Computed values

We ran r2SCAN with spin–orbit coupling on electron carriers in anti-K2NiF4-type Ca4Sb2O and found that its Seebeck coefficient at 300 K and a carrier concentration of 1e+18 cm⁻³ is -346 uV/K, its Seebeck coefficient at 300 K and a carrier concentration of 1e+19 cm⁻³ is -163 uV/K and its Seebeck coefficient at 300 K and a carrier concentration of 1e+20 cm⁻³ is -49 uV/K.
We ran r2SCAN with spin–orbit coupling on holes in BaNbVO6 (space group P3) and found that its Seebeck coefficient at 300 K and a carrier concentration of 1e+18 cm⁻³ is 609 uV/K, its Seebeck coefficient at 300 K and a carrier concentration of 1e+19 cm⁻³ is 412 uV/K, its Seebeck coefficient at 300 K and a carrier concentration of 1e+20 cm⁻³ is 231 uV/K and its Seebeck coefficient at 300 K and a carrier concentration of 1e+21 cm⁻³ is 126 uV/K.
When hole-type charge carriers in RuGa3 (space group P4_2/mnm) is calculated with HSE06 with spin–orbit coupling, the Seebeck coefficient at 300 K and a carrier concentration of 1e+18 cm⁻³ is 476 uV/K, the Seebeck coefficient at 300 K and a carrier concentration of 1e+19 cm⁻³ is 282 uV/K, the Seebeck coefficient at 300 K and a carrier concentration of 1e+20 cm⁻³ is 116 uV/K and the Seebeck coefficient at 300 K and a carrier concentration of 1e+21 cm⁻³ is 38 uV/K.
We ran r2SCAN with spin–orbit coupling on electron carriers in LaMgSn2 (space group I-42m) (remark: The undoped crystal's own electrons and holes change the coefficient by 10 μV/K or more up to 10²¹ per cm³ at 300 K, up to 10²¹ at 600 K and up to 10²¹ at 900 K, and the second set's often at heavier doping and lower temperature too. Those values, of which some even have their sign reversed, hang on the overlap, and on giving electrons and holes the same relaxation time. r2SCAN can close a real gap. HSE06 gives these bands no gap) and found that its Seebeck coefficient at 300 K and a carrier concentration of 1e+18 cm⁻³ is 4 uV/K, its Seebeck coefficient at 300 K and a carrier concentration of 1e+19 cm⁻³ is 3 uV/K, its Seebeck coefficient at 300 K and a carrier concentration of 1e+20 cm⁻³ is 2 uV/K and its Seebeck coefficient at 300 K and a carrier concentration of 1e+21 cm⁻³ is -5 uV/K.
When hole-type charge carriers in SrBi2O4 (space group R-3m) is calculated with r2SCAN with spin–orbit coupling, the Seebeck coefficient at 300 K and a carrier concentration of 1e+18 cm⁻³ is 690 uV/K, the Seebeck coefficient at 300 K and a carrier concentration of 1e+19 cm⁻³ is 492 uV/K, the Seebeck coefficient at 300 K and a carrier concentration of 1e+20 cm⁻³ is 294 uV/K and the Seebeck coefficient at 300 K and a carrier concentration of 1e+21 cm⁻³ is 109 uV/K.
When electron carriers in RbSmO2 (space group R-3m) is calculated with r2SCAN with spin–orbit coupling, the Seebeck coefficient at 300 K and a carrier concentration of 1e+18 cm⁻³ is -531 uV/K, the Seebeck coefficient at 300 K and a carrier concentration of 1e+19 cm⁻³ is -335 uV/K, the Seebeck coefficient at 300 K and a carrier concentration of 1e+20 cm⁻³ is -152 uV/K and the Seebeck coefficient at 300 K and a carrier concentration of 1e+21 cm⁻³ is -41 uV/K.
We ran r2SCAN with spin–orbit coupling on electrons in SrTiO3 (space group P21/m) (remark: The electrons are so heavy that they may hop rather than move in bands, which the calculation assumes) and found that its Seebeck coefficient at 300 K and a carrier concentration of 1e+18 cm⁻³ is -722 uV/K, its Seebeck coefficient at 300 K and a carrier concentration of 1e+19 cm⁻³ is -524 uV/K, its Seebeck coefficient at 300 K and a carrier concentration of 1e+20 cm⁻³ is -329 uV/K and its Seebeck coefficient at 300 K and a carrier concentration of 1e+21 cm⁻³ is -154 uV/K.
We ran r2SCAN with spin–orbit coupling on holes in AsS2 (space group C2) and found that its Seebeck coefficient at 300 K and a carrier concentration of 1e+18 cm⁻³ is 553 uV/K, its Seebeck coefficient at 300 K and a carrier concentration of 1e+19 cm⁻³ is 356 uV/K, its Seebeck coefficient at 300 K and a carrier concentration of 1e+20 cm⁻³ is 176 uV/K and its Seebeck coefficient at 300 K and a carrier concentration of 1e+21 cm⁻³ is 58 uV/K.